Calculations on Fe5Rh (space group C2/m, No. 12) with r2SCAN meta-GGA yield a D(E) averaged from about 0.2 eV below to about 0.2 eV above E_F of 0.479 states/eV per atom, a spin polarization near the Fermi level of -48.24 % and a max. atomic spin moment m_s of 2.965 Bohr magnetons.

Calculations on Ni2FeTi3(PO4)6 (space group R3, No. 146) with r2SCAN+U yield a cell volume per atom of 12.0 A^3/atom.

With r2SCAN with HSE06 band edges, we obtain for the O_i defect in CsTaB2O6 (space group Pmn2_1, No. 31) (in the growth that favours it most) a formation energy ΔE_f with the Fermi level at the center of the bandgap of 1.52 eV.

Calculations on hole carriers in La6MgSn2S14 (space group P3, No. 143) with HSE06+SOC yield a Seebeck coefficient (1e+18 cm⁻³ doping, 900 K) of 665 μV/K, a Seebeck coefficient (1e+19 cm⁻³ doping, 900 K) of 467 μV/K, a Seebeck coefficient (1e+20 cm⁻³ doping, 900 K) of 276 μV/K and a Seebeck coefficient (1e+21 cm⁻³ doping, 900 K) of 120 μV/K.

Calculations on rocksalt lithium bromide (space group Fm-3m, No. 225) with rVV10 yield a formation energy per atom of -1.60 eV/atom. As measured, it has a formation enthalpy of -350.2 kJ/mol (298 K).

Calculations on Cs2Er2HfTe6 (space group C2/m, No. 12) with r2SCAN+rVV10 yield an energy offset between the first and second valence bands of 0.00 eV.

With Boltzmann equation in r2SCAN+rVV10, we obtain for Be2SiAs2Te (space group I-4m2, No. 119) (temperature: 300) a direction-averaged lattice thermal conductivity κ_L at 300 K from dispersion-corrected r2SCAN of 77.6 W m⁻¹ K⁻¹, a minimum over directions of the lattice thermal conductivity κ_l at 300 K from r2SCAN Boltzmann transport of 44.59 W m⁻¹ K⁻¹, a max-to-min anisotropy ratio of the phonon thermal conductivity at 300 K from r²SCAN BTE calculations of 2.11, an average frequency-normalised phonon linewidth at 300 K (Boltzmann transport, r2SCAN) of 0.21 % and a coherence fraction κ_C/(κ_P + κ_C) at 300 K from r2SCAN BTE calculations of 0.06 %.

Calculations on paraelectric barium aluminate with the RPA on formation and cohesion (on r2SCAN's orbitals) yield an E_f (RPA) of -3.39 eV/atom and an E_coh (RPA) of 5.97 eV/atom. Measurements on BaAl2O4 (P63) find a formation enthalpy of -557.88 kcal/mol (298 K).

With r2SCAN meta-GGA, we obtain for LaYMo2Si2C (space group Cm) a B_0 of 132 GPa.

Calculations on SiSe (space group Cmc21) with the RPA on formation and cohesion (on r2SCAN's orbitals) yield an E_coh (RPA) of 3.77 eV/atom and an E_f (RPA) of -0.35 eV/atom.

With r2SCAN+SOC, we obtain for CsLaGe2O6 (space group C2/c, No. 15) a VB spin splitting of 0.00 meV, a valence-band linear Rashba/Dresselhaus spin-splitting coefficient of 0.00 eV Å, a conduction-band spin splitting of 0.00 meV and a spin-splitting parameter α of the conduction band of 0.00 eV Å.

With DFT (PBEsol), we obtain for V3Cr2W7 (space group Immm) (+2.4% biaxial strain in the (100) plane) a softest optical mode frequency at q = 0 (negative if unstable) of 114.1 cm⁻¹.

Calculations on CsKMoO4 (space group P21/m) with r2SCAN+SOC yield a VB spin splitting of 0.00 meV, a valence-band linear Rashba/Dresselhaus spin-splitting coefficient of 0.00 eV Å, a conduction-band spin splitting of 0.00 meV and a spin-splitting parameter α of the conduction band of 0.00 eV Å.

With HSE06+SOC, we obtain for BaPt2P3 (space group P2_1/c, No. 14) a thermopower S (undoped, T = 300 K) of 203 μV/K, a thermopower S (undoped, T = 600 K) of 88 μV/K and a thermopower S (undoped, T = 900 K) of 36 μV/K.

Calculations on Sc2N (space group I4_1/amd, No. 141) with HSE06 hybrid DFT yield a D(E) averaged from about 0.2 eV below to about 0.2 eV above E_F of 0.759 states/eV per atom.

Calculations on amorphous Ta84La16 oxide with r2SCAN+rVV10 (remark: a learned potential made the glass) yield a Cahill-Pohl minimum thermal conductivity at 300 K of 0.71 W m⁻¹ K⁻¹, a κ_min (Cahill-Pohl, high-T limit) of 0.75 W m⁻¹ K⁻¹, a longitudinal sound velocity of 3.79 km s⁻¹ and a shear wave velocity of 2.08 km s⁻¹.